r2SCAN+U run on Ca2Mn2O5 [Pbam] finished: net moment = 0.00 μB per atom
r²SCAN run on YPd2Sn [Fm-3m] finished: superconducting gap = 1.2 meV, gap spread = 51 %, London penetration depth = 74 nm, coherence length = 33 nm, Sommerfeld coefficient with phonon enhancement = 12 mJ/(K² mol of formula units), states of both spins at Fermi level = 0.45 per eV per atom
r2SCAN+rVV10 run on C₈H₁₂O₄S [P2₁] finished: field gradient Vzz (S) = -28.2 ×10²¹ V/m², field gradient's asymmetry (S) = 0.58, quadrupole coupling size (S) = 47.3 MHz, highest NQR line (S) = 24.9 MHz
r²SCAN run on C3 N6 Pr2 [C2/m] finished: hole mass (at 3° from c) = 0.88 m_e, hole mass (along b) = 5.7 m_e, hole mass (at 3° from the normal to the bc plane) = 20 m_e
HSE06 run on Ag2Cl2F [Cc] finished: computed gap of one spin = 3.43 eV
r2SCAN+rVV10 run on CsRbH2 [P4/mmm] finished: nearest neighbours (Cs–H) = 3.07 Å, nearest neighbours (Rb–H) = 3.07 Å
r2SCAN+U run on Mn1 O21 P6 Ta2 [P2₁/c] finished: hole mass (along b) = 18 m_e
r²SCAN run on Bi1 Sc6 Se4 [Cmcm] finished: energy of formation = -1.47 eV per atom
r²SCAN run on La3AgSiS7 [P63], at 300 K finished: lattice thermal conductivity within one 100 nm grain (a) = 1.1 W/(m K), lattice thermal conductivity within one 100 nm grain (b) = 1.1 W/(m K), lattice thermal conductivity within one 100 nm grain (c) = 2.8 W/(m K)
r2SCAN+rVV10 run on rhombohedral Ge₄As₂Te₇ (0001) on top of rhombohedral SnSb₂Te₄ (0001) finished: work of separation = 0.39 J/m², shortest distance across = 3.61 Å
r²SCAN run on O4 S1 V1 [Cmcm], temperature: 300 finished: share of the heat-carrying phonons' scattering that is by four-phonon collisions at 300 K by the Boltzmann equation in r2SCAN = 9.5 %, free path beyond which half of the heat is carried at 300 K by the Boltzmann equation in r2SCAN = 35.3 nm
r²SCAN run on Bi1 Pd2 Se3 [P-3m1] finished: plasma frequency = 3.38 eV, rms Fermi velocity = 4.77 ×10⁵ m/s, resistivity times mean free path = 22.0 ×10⁻¹⁶ Ω m², lowest plasma frequency = 3.36 eV, highest plasma frequency = 3.41 eV, resistivity times mean free path along best axis = 20.4 ×10⁻¹⁶ Ω m²
r²SCAN run on Ag3BS4 [Pmn21] finished: resistivity times mean free path along worst axis = 41.9 ×10⁻¹⁶ Ω m²
GAM run on Mg3HfNi4 [P4/mmm], (110) surface, 10.9 Å film finished: work function = 3.90 eV
r²SCAN run on amorphous Ta–Si–La–O (21.2 at.% Ta, 6.4 at.% Si, 2.7 at.% La and 69.7 at.% O) (remark: a learned potential made the glass) finished: static dielectric constant = 15.413
r2SCAN+rVV10 run on cubic Ca (110) on top of cubic TlBr (110) finished: shortest distance across = 2.79 Å, interface dipole = -0.839 eV
HSE06 run on CuAlSeS [I212121] finished: computed least direct gap = 2.63 eV, computed band gap with spin-orbit coupling = 2.62 eV
r²SCAN run on Ca3SnF2 [Cmcm] finished: hole Frohlich coupling = 2.18, hole polaron binding = 60 meV, mean longitudinal polar phonon = 26 meV
r2SCAN+rVV10 run on C₁₃H₁₄Co [Pc] finished: field gradient Vzz (Co) = -12.9 ×10²¹ V/m², field gradient's asymmetry (Co) = 0.71, quadrupole coupling size (Co) = 131 MHz, highest NQR line (Co) = 26.6 MHz
r²SCAN run on silicon [Cmcm] finished: nearest neighbours (Si–Si) = 2.32 Å
HSE06 with spin-orbit coupling where it matters, at 300 K run on FeMo3S4 [P-1] (remark: without spin-orbit coupling) finished: density-of-states mass of the holes in HSE06 = 2.50 mₑ
r²SCAN run on Co3 Cu2 Ho1 [P6/mmm] (remark: metallic, and in good metals electrons carry most of the heat) finished: electronic thermal conductivity by Wiedemann Franz at 300 K (PBEsol) = 24 W/(m K), bulk over shear modulus = 2.25, longitudinal sound speed = 4.73 km/s, transverse sound speed = 2.50 km/s, mean sound speed = 2.79 km/s, Debye temperature = 346 K, minimum lattice thermal conductivity = 0.94 W/(m K)
r2SCAN shifted to the HSE06 gap + spin-orbit coupling run on Cs6 O1 Po2 [P-3m1] finished: refractive index at long wavelengths = 2.18, electronic permittivity = 4.74, refractive index at 589 nm = 2.50, birefringence at long wavelengths = 0.032, birefringence at 589 nm = 0.167, onset of direct absorption at 1 per μm = 1.97 eV
r2SCAN+rVV10 run on orthorhombic MoP₂ (111) on top of rhombohedral Ni₃S₂ (10-11) finished: work of separation = 1.58 J/m², shortest distance across = 2.11 Å, contact potential = 0.16 eV